Simulation summary

Cu3Ga5Sr2 (space group Ibam); r2SCAN meta-GGA; abs. cross section per particle volume (small sphere in water, 400–700 nm) 25 μm²/μm³; abs. cross section per particle volume (small sphere in water, 700–1350 nm) 4.6 μm²/μm³
AsCaFMgO4 (space group C2/c), substitutional Li impurity at the Mg site (LiMg), in the growth that favours it most; r2SCAN with HSE06 band edges; formation energy (charge 0, Fermi level at VBM) 1.86 eV; formation energy (charge -1, Fermi level at VBM) 3.69 eV
a-Si53N30H17 (2.178 g/cm3); r2SCAN+rVV10 (remark: a learned potential made the glass; this method failed its lab check; its conductivities tend to be low); Allen–Feldman κ at 100 K 0.346 W m-1 K-1; Allen–Feldman κ at 150 K 0.491 W m-1 K-1; Allen–Feldman κ at 200 K 0.588 W m-1 K-1; Allen–Feldman κ at 250 K 0.654 W m-1 K-1; Allen–Feldman κ at 400 K 0.760 W m-1 K-1; Allen–Feldman κ at 500 K 0.793 W m-1 K-1
Ga4La2Pd3Sc (space group P-4m2); r2SCAN meta-GGA; resistivity–mean free path product along the worst axis 60.0 ×10⁻¹⁶ Ω m²
C4Si2TiV (space group P3m1); r2SCAN meta-GGA; ρ 3.734 g/cc; mean distance to the closest neighbouring atom 1.909 Å; lattice parameter a 3.151 Å; unit-cell edge length c 10.50 Å; ⟨d⟩ from the V site to its 4 NNs 1.944 Å
Ca3InPt3 (space group Cmcm); r2SCAN meta-GGA; reflectivity for light of wavelength 450 nm 41 %; reflectivity for light of wavelength 550 nm 46 %; reflectivity for light of wavelength 633 nm 51 %; reflectivity for light of wavelength 650 nm 52 %
Al2B2GaSb5 (space group R3m), at 6 GPa; r2SCAN meta-GGA; lattice parameter a 3.990 Å; unit-cell edge length c 99.79 Å; ρ 5.460 g/cc; mean distance to the closest neighbouring atom 2.402 Å; d_min(B–first shell) 2.239 Å; longest B bond length in the first coordination shell 2.395 Å
elemental silicon, defect pair of interstitial C and a substitutional Zn atom (C_i–Zn_Si); HSE06 hybrid DFT (remark: Zn_Si–C_i(0) can rearrange into a lower defect; Zn_Si–C_i(0) has rearranged away from the named sites; the host may rearrange around Zn_Si–C_i(0); Zn_Si–C_i can rearrange into a lower defect); complex binding energy (positive = bound) for Zn_Si′ + C_i• -> (Zn_Si–C_i)× 1.73 eV
AgAsO4Zn (space group I-4), substitutional Mn impurity at the Zn site (MnZn); r2SCAN with HSE06 band edges; ZPL position for electron capture by a center of charge +1 1.81 eV; E_rel (e⁻ capture at q = +1) 0.94 eV; average vibrational quantum for electron capture by a centre of charge +1 69 meV; classical barrier height Eb for radiationless electron capture at defect charge +1 0.21 eV; emission maximum assuming radiative electron capture by a center of charge +1 0.88 eV; PL FWHM (300 K, electron capture, initial charge +1) 0.64 eV
beta-trisilicon tetranitride, substitutional O impurity at the N site (ON); PBE0 (remark: the host may rearrange around O_N(-1); the host may rearrange around O_N(-3); some electrons of O_N(-3) may be the host's own); (−/3−) CTL above the VBM 5.57 eV
BaSn2O3 (space group Cmcm); HSE06 hybrid DFT; lattice parameter a 6.290 Å; cell length b 9.756 Å; unit-cell edge length c 8.157 Å; ρ 5.609 g/cc; mean distance to the closest neighbouring atom 2.173 Å; average bond length from Ba to its 5 closest atoms 2.735 Å
AsCu2O4 (space group I41/amd); r2SCAN meta-GGA; shear elastic modulus 28.3 GPa; E 76.2 GPa; Poisson's ratio (μ) 0.35; ρ 5.57 g/cc; bulk modulus −V(∂P/∂V) 35.2 GPa; AU 5.8
AsCoTe (space group Pmn21); r2SCAN meta-GGA; shear elastic modulus 83.0 GPa; E 200 GPa; Poisson's ratio (μ) 0.21; ρ 7.85 g/cc; bulk modulus −V(∂P/∂V) 114 GPa; AU 0.42
Cu9SrZn4 (space group I4/mcm), compare: mixture; DFT-LDA; V0 (LDA) 13.46 A^3/atom; formation energy in the local density approximation -0.111 eV/atom
In2La2S5Se (space group Cm); PET-OMat-S+D3(BJ) (machine-learned potential); V/N 27.0 A^3/atom
Hf2Na2S6Zr (space group C2/m); r2SCAN meta-GGA; free-carrier plasma frequency 3.41 eV; Fermi-surface rms average of vF 5.28 ×10⁵ m/s; figure of merit ρ0λ 22.7 ×10⁻¹⁶ Ω m²; minimum plasma frequency 0.93 eV; plasma frequency along the direction where it is highest 4.14 eV; resistivity–mean free path product along the best axis 15.4 ×10⁻¹⁶ Ω m²
Cu8PdPt (space group P4/m), on the lattice of Ir8PdPt; DFT (PBEsol); lowest optical phonon frequency at Γ (imaginary shown as negative) 75.82 1/cm
wurtzite zinc(II) sulfide; r2SCAN meta-GGA; lowest optical phonon frequency at Γ (imaginary shown as negative) 71.91 1/cm; relative permittivity εr (electronic contribution, averaged over directions) 5.380; direction-averaged n(0) 2.320; extraordinary minus ordinary refractive index 0.024; vs experimental value: ZnS (phase not stated): electronic permittivity = 5.2 (optical dielectric constant), refractive index = 2.3 (approximate); ZnS (wurtzite, P63mc): size of the birefringence = 0.004 (single crystal, at 1400 nm)
C2InTeZr4 (space group P-6m2); r2SCAN meta-GGA; average interband contribution to Im(ε) in the 800–2500 nm range 33
La2MgMoO6 (space group P21/c); r2SCAN+U shifted to the HSE06 gap; theoretical energy difference ΔE (absorption onset minus band gap) 0.11 eV; direct-transition absorption onset at α = 10 × 10⁴ cm⁻¹ 3.91 eV; direct absorption coefficient at 589 nm 2.3 per μm; photovoltaic efficiency limit of a 0.5 μm film from direct optical transitions 11.7 %
Br6CaLaNa (space group P3), -2.25% biaxial strain in the (11-20) plane; SCAN0; theoretical band-gap energy 5.95 eV
BiAuO2 (space group C2/c); G0W0 with spin-orbit coupling; theoretical band-gap energy 2.84 eV
Al2As4W (space group P1); r2SCAN+rVV10; formation enthalpy -0.13 eV/atom
GaP0.375As0.625 (space group P63mc), disordered solid solution; HSE06 hybrid DFT; theoretical band-gap energy 1.68 eV
Ag3F6Sc (space group P6322); r2SCAN meta-GGA; convex hull distance ΔE_hull 45 meV/atom; crystal binding energy relative to isolated atoms 4.15 eV/atom; ρ 5.25 g/cc
ClCsHRb (space group R3m), +1.6% biaxial strain in the (0001) plane; LC-ωPBE; V/N 35.7 A^3/atom
CoInSn2 (space group P-3m1); r2SCAN meta-GGA (remark: the magnetic order is undecided); maximum local magnetic moment 0.43 Bohr magnetons; μ0M 0.00 T; abs((N_↑ − N_↓)/(N_↑ + N_↓)) at EF 0.00 %; energy change from FM to the most stable non-FM ordering -2 meV per magnetic atom
nickel(II) metavanadate (space group P-1); PBEsol+U (remark: without LO-TO splitting); top zone-centre optical mode 995 1/cm
Nb2RuSi2 (space group P4/mbm); r2SCAN meta-GGA; free-carrier plasma frequency 1.20 eV; Fermi-surface rms average of vF 2.35 ×10⁵ m/s; figure of merit ρ0λ 86.6 ×10⁻¹⁶ Ω m²; minimum plasma frequency 1.15 eV; plasma frequency along the direction where it is highest 1.22 eV; resistivity–mean free path product along the best axis 86.4 ×10⁻¹⁶ Ω m²
film of bcc Na(110) on tetragonal NbP(001), fit 4; r2SCAN+rVV10; shortest interfacial contact distance 3.25 Å
AcAl5Rh2 (space group Immm); r2SCAN meta-GGA; electric field gradient (EFG) Vzz at actinium nuclei 30.5 ×10²¹ V/m²; asymmetry parameter η of the Ac EFG tensor 0.36; electric field gradient (EFG) Vzz at rhodium nuclei -1.42 ×10²¹ V/m²; asymmetry parameter η of the Rh EFG tensor 0.18
CoLaP2 (space group P4/nmm); r2SCAN meta-GGA; mean energy of the filled phosphorus 3p states measured from the Fermi level -3.76 eV